DFT results

Calculations on InGaAlP3 in Cc with MACE-MPA-0 (machine-learned potential) yield a frequency of the lowest Γ-point optical mode (negative values denote imaginary frequencies) of 73.13 1/cm. With r2SCAN, we obtain for BaAgSe$_2$O$_6$ in C2/c, #15 a formation energy relative to the convex hull of 105 meV atom⁻¹, a cohesion energy of 3.96 eV/atom and a crystal density of 5.27 g/cm^3. With r2SCAN, we obtain for FeSi in C2/m, #12 an electric field gradient (EFG) V$_{zz}$ at iron nuclei of 2.50 ×10²¹ V/m², an EFG asymmetry parameter η at the Fe site of 0.95, an electric field gradient (EFG) V$_{zz}$ at silicon nuclei of -2.45 ×10²¹ V/m² and an EFG asymmetry parameter η at the Si site of 0.04. With r2SCAN+U, we obtain for monoclinic Ca2MnIrO6 in P2_1/c, no. 14 a C$_{46}$ of -5.3 GPa. Calculations on LiTi2Fe2Rh4Sn3 in I4/mmm (double counting: fixed, bands: pbesol, kelvin: 600) with PBEsol+DMFT at 600 K with a fixed double counting, paramagnetic yield a DMFT spectral gap in the paramagnetic state of 0.0 eV, a correlation-induced mass enhancement calculated with DMFT of 1.68, a coefficient of the T-linear electronic heat capacity per formula unit in DMFT of 32.4 mJ/(mol K²), a largest long-time local moment (z component, paramagnetic DMFT) of 0.65 μB and a largest single-axis instantaneous local moment from dynamical mean-field theory of 1.81 μB. With r2SCAN+rVV10, we obtain for monoclinic barium strontium thallium selenide (BaSrTl4Se4) in P2/m a mean atomic volume of 32 A^3/atom. Calculations on the 193Ir Mössbauer spectrum of Ir$_2$Ca$_2$Si$_2$B in C2/m, #12 with r2SCAN yield a chemical isomer shift of Ir relative to iridium metal of 0.99 mm/s. With r2SCAN, we obtain for Y8C3Se4S in R-3m a N(E$_F$) of 0.23 per eV per atom. With r2SCAN, we obtain for a neutral Sr monovacancy in Ga$_3$AuPd$_4$Sr$_2$ in P$\bar{4}$m2, #115 (30-atom supercell, referenced to the pure elements) a formation energy of 3.4 eV. With r2SCAN+rVV10, we obtain for C$_{14}$H$_9$CuN$_6$S in P$\bar{1}$, #2 an average electron effective mass of 3.00 m_e. Calculations on Al substituting for Ge or Si at the Ge/Si(001) heterointerface (1.69 x 10^14 cm^-2) with HSE06 yield a segregation energy from bulk Si of -0.66 eV, a segregation energy from bulk Ge of 0.10 eV and a transfer energy from bulk Si to bulk Ge of -0.77 eV. Calculations on tetragonal ZnGeAs$_2$(100) on a tetragonal Sr$_2$TiO$_4$(001) substrate with r2SCAN+rVV10 yield a work of interfacial separation of 1.04 J m⁻², a minimum interfacial distance of 1.83 angstrom and a dipole-induced potential shift at the interface of 2.70 eV.